r2SCAN+rVV10 run on TlAg₄Se₃ (#123) finished: cell volume (8 atoms) = 184.0 Å³
PBEsol run on Ga₂BiSbS₄ (#3) finished: cell volume (Z = 1) = 174.1 Å³, volume per atom = 21.76 Å³